Simulation summary

At the GW (G0W0@r2SCAN) level, Ga2 Ge1 Mg1 N4 (I-42m) shows a calculated band gap of 3.79 eV.

At the DFT-r2SCAN level, Pt1 Si3 Y1 (I4mm) shows a mean Bader basin volume (Y) of 15.2 Å³, a mean Bader basin volume (Pt) of 25.9 Å³ and a mean Bader basin volume (Si) of 15.1 Å³.

At the DFT-HSE06 level, F6 K1 Rb2 Ru1 (Fm-3m) shows a net magnetic moment of 0.10 μB per atom.

At the PBEsol+SOC level, a neutral Ge-on-U antisite in scheelite-type UGeO4 (24-atom supercell) (remark: doubtful: the moment doesn't fit the electron count, so bands are partly filled on this k-mesh) shows a net spin moment of the cell of 3.017 μB, a largest spin moment on one atom of 1.195 μB and a largest orbital moment on one atom, in size of 1.529 μB.